DFT results

When B$_3$AlP$_3$As (Amm2, no. 38) is calculated with rSCAN, the cell volume V is 229.5 Å³ and the number of atoms in the cell is 16.

When Sn$_4$Ir$_2$Ba (Pnma, no. 62) is calculated with DFT-r2SCAN, the conventional cell volume (Z = 4) is 635.3 Å³.

When PdFeB$_2$ (Amm2, no. 38) is calculated with DFT (LDA), the cell volume V (8 atoms) is 70.23 Å³.

We ran EAM (force field) on AlTi$_2$W (P4$_2$/mmc, no. 131) and found that its unit cell volume (Z = 2) is 141.3 Å³.

We ran PET-MAD-S 1.6 (machine-learned potential) on ordered Sn$_{0.4}$Ge$_{0.6}$S$_{0.4}$Te$_{0.6}$ (Cm, no. 8) and found that its unit cell volume is 545.7 Å³ and its number of atoms in the cell is 20.

We ran DFT-r2SCAN on Cu$_5$Sr (F-43m, no. 216) and found that its unit-cell volume (Z = 4) is 366.1 Å³.

When Mn$_2$CuSe$_3$ (Cmc2$_1$, no. 36) is calculated with r²SCAN+rVV10, the volume of the conventional unit cell is 550.6 Å³ and the number of formula units Z is 4.

We ran PET-OMat-S (machine-learned potential) on CoIrW$_2$ (Pmmm, no. 47) and found that its cell volume (Z = 1) is 57.08 Å³ and its volume per atom is 14.27 Å³.

When Mo$_2$AlNaO$_8$ (C2/c, no. 15) is calculated with DFT-r2SCAN, the unit cell volume (Z = 4) is 672.0 Å³ and the volume per atom is 14.00 Å³.

We ran DFT-r2SCAN on Ca$_5$SrSe (R3m, no. 160) and found that its unit cell volume (hexagonal axes, 21 atoms) is 855.8 Å³.

When GeSiSe$_3$ (C2/m, no. 12) is calculated with r²SCAN+rVV10, the volume of the unit cell is 504.4 Å³ and the number of atoms in the cell is 20.

When NO$_4$SCl (P2$_1$/c, no. 14) is calculated with r²SCAN+rVV10, the unit-cell volume is 423.9 Å³ and the number of atoms in the cell is 28.

When CrBiO$_4$ (I4$_1$md, no. 109) is calculated with r²SCAN+U, the unit cell volume (24 atoms) is 284.4 Å³.

When Sc4N (I-43m) is calculated with DFT-r2SCAN, the cell volume V (40 atoms) is 794.4 Å³ and the volume per atom is 19.86 Å³.

We ran DFT-r2SCAN on AgMg2F7 (P-1) and found that its cell volume (Z = 1) is 150.0 Å³.

When KF (Fm-3m) is calculated with DFT (LDA), the volume of the conventional unit cell (Z = 4) is 138.4 Å³.

We ran DFT-r2SCAN on FeSbO$_4$ (F222, no. 22) and found that its cell volume (Z = 4) is 296.4 Å³ and its volume per atom is 12.35 Å³.

We ran r²SCAN+rVV10 on CaLi$_2$SiSe$_4$ (I-42m, no. 121) and found that its conventional cell volume (16 atoms) is 354.7 Å³.

When LuCdO(BO3) (Pnma) is calculated with DFT-r2SCAN, the cell volume is 342.2 Å³, the number of formula units Z is 4 and the volume per atom is 12.22 Å³.

We ran r²SCAN+D3(BJ) on α-CsCl (Pm-3m) and found that its unit cell volume is 68.88 Å³ and its number of formula units Z is 1.

We ran DFT-r2SCAN on ZnMnSi (I4/mmm, no. 139) and found that its unit cell volume is 159.6 Å³, its number of formula units Z is 4 and its volume per atom is 13.30 Å³.

When LaNi2Ga (R-3m) is calculated with DFT-r2SCAN, the unit cell volume (hexagonal axes, 12 atoms) is 218.4 Å³.

When SnRbCsBr$_2$Cl$_4$ (I-4m2, no. 119) is calculated with MACE-MPA-0 (machine-learned potential), the volume of the unit cell (18 atoms) is 627.2 Å³.

We ran DFT-r2SCAN on Zr$_2$MgS$_3$ (P-3m1, no. 164) and found that its unit cell volume is 109.0 Å³ and its number of atoms in the cell is 6.

When Zn$_3$SeS$_2$ (Cc, no. 9) is calculated with r²SCAN+rVV10, the unit cell volume (24 atoms) is 487.7 Å³.

We ran DFT-PBEsol on Au3In2 (P-3m1) and found that its cell volume V is 103.9 Å³ and its number of formula units Z is 1.

We ran DFT-PBEsol on Sn$_3$Ge$_2$Si$_3$ (P3m1, no. 156) and found that its volume of the unit cell is 205.7 Å³ and its number of formula units Z is 1.

We ran SevenNet-l3i5 (machine-learned potential) on NiRuGeSi (P2$_1$, no. 4) and found that its volume of the unit cell (8 atoms) is 104.7 Å³.

When InGa2AlP3N (Pmm2) is calculated with DFT-r2SCAN, the volume of the conventional unit cell (Z = 1) is 148.7 Å³ and the volume per atom is 18.59 Å³.

We ran r²SCAN+rVV10 on Sn$_3$Ca$_5$Br$_{16}$ (Cm, no. 8) and found that its volume of the conventional unit cell (48 atoms) is 1631 Å³.

We ran DFT (LDA) on NiV$_2$Si$_2$ (Immm, no. 71) and found that its unit cell volume is 121.5 Å³ and its number of atoms in the cell is 10.

We ran DFT-PBEsol on spinel CdAl2S4 (Fd-3m) and found that its volume of the unit cell is 1078 Å³ and its number of formula units Z is 8.